r2SCAN+rVV10 gives the (100) surface of K2Se2O7 (C2/c) a surface energy of 0.25 J/m².
r²SCAN predicts that the (112) surface of intermetallic Mg2ZrSn (P4/mmm) has a surface energy of 1.15 J/m².
r²SCAN gives the (103) surface of Sc2CoAl4Ge2 (I4/mmm) (ending in Sc over Al) a surface energy of 1.63 J/m².
r²SCAN predicts that the (100) surface of Fe4Ga13 (C2/m) has a surface energy of 0.91 J/m².
HSE12 gives the (110) surface of MnN (I4/m) (10.5 Å film) (remark: doubtful: it includes the strain energy of another functional's geometry) a surface energy of 0.96 J/m².
r²SCAN gives the (10-10) surface of magnesium rhodium silicide Mg2RhSi (P63/mmc) (10.8 Å film) a surface energy of 1.72 J/m².
r²SCAN gives the (110) surface of barium iron nitride BaFeN2 (Cmce) (BaN termination above N) a surface energy of 0.96 J/m².
r²SCAN gives the (10-11) surface of HfTa8Pt8AuGa9 (P31m) (remark: may be polar) a surface energy of 2.46 J/m².
r²SCAN predicts that the (411) surface of intermetallic KSr8 (I4/mmm) (remark: perhaps lowered by a distortion) has a surface energy of 0.31 J/m².
Experiment gives TiO2 (rutile, P42/mnm) a mean surface energy of 2.2 J/m² (calorimetry). r²SCAN gives the (310) surface of titanium oxide TiO2 (I-42d) a surface energy of 1.06 J/m².
r2SCAN+rVV10 predicts that the (211) surface of zinc indium tin phosphide ZnIn2SnP4 (I-4) has a surface energy of 1.03 J/m².
r²SCAN gives the (100) surface of magnesium tin nitride Mg23SnN16 (P1) a surface energy of 1.27 J/m².
r2SCAN+rVV10 gives the (100) surface of barium manganese sulfide Ba2MnS3 (Pnma) (Ba termination above S (out of MnS), Ba, S, Mn (out of MnS) and S) a surface energy of 0.82 J/m².
r²SCAN predicts that the (100) surface of barium technetium oxide Ba2Tc3O8 (Cmmm) (remark: may be polar) has a surface energy of 1.23 J/m².
PBEsol predicts that the (010) surface of lead tin telluride PbSn2Te3 (Immm) (9.5 Å film) has a surface energy of 0.27 J/m².
r2SCAN+rVV10 predicts that the (102) surface of BeSiN2 (P-42c) (remark: may be polar) has a surface energy of 3.36 J/m².
r²SCAN predicts that the (221) surface of rutile WO2 (P42/mnm) has a surface energy of 1.58 J/m².
r2SCAN+rVV10 gives the (103) surface of ordered Mg1.5Cd0.5RhCuSb2 (P-4m2) a surface energy of 1.24 J/m².
r²SCAN gives the (321) surface of sodium tin sulfide Na2Sn2S3 (I213) (remark: perhaps lowered by a distortion) a surface energy of 0.33 J/m².
r²SCAN gives the (100) surface of intermetallic LaPt (Cmcm) (7.9 Å film) a surface energy of 1.14 J/m².
r2SCAN+rVV10 predicts that the (11-26) surface of ordered Hg0.2Cd0.8Se (R3m) (remark: perhaps lowered by a distortion) has a surface energy of 0.59 J/m².
LDA predicts that the (11-20) surface of ordered AlP0.5Sb0.5 (R3m) (8.2 Å film) (remark: doubtful: it includes the strain energy of another functional's geometry) has a surface energy of 0.70 J/m².
r2SCAN+rVV10 gives the (110) surface of Ga2SiTe (I-42d) a surface energy of 0.81 J/m².
PBEsol+SOC gives the (110) surface of intermetallic Cr4Al (I4/m) (4.5 Å film) (remark: doubtful) a surface energy of 3.78 J/m².
vdW-DF3-opt2 predicts that the (101) surface of intermetallic MgNb2Rh3 (P4/mmm) (11.2 Å film) (remark: doubtful: it includes the strain energy of another functional's geometry) has a surface energy of 2.33 J/m².
r²SCAN gives the (321) surface of intermetallic PtHg4 (Im-3m) a surface energy of 0.71 J/m².
r2SCAN+rVV10 predicts that the (20-1) surface of MnCr2Se6 (C2/m) (ending in 3 Se over MnCr2) has a surface energy of 0.25 J/m².
r²SCAN predicts that the (10-12) surface of KScSiO4 (P31c) has a surface energy of 1.03 J/m².
r²SCAN gives the (100) surface of calcium molybdenum oxide CaMoO3 (Pnma) a surface energy of 1.45 J/m².
r2SCAN+rVV10 gives the (01-18) surface of sodium tin phosphide NaSnP (R3m) (remark: may be polar) a surface energy of 0.66 J/m².
r²SCAN gives the (301) surface of intermetallic Zr2Be2Tl (P4/mbm) a surface energy of 1.96 J/m².
r²SCAN gives the (101) surface of Li2CuO2 (Immm) (ending in half a plane of Cu over Li) a surface energy of 1.14 J/m².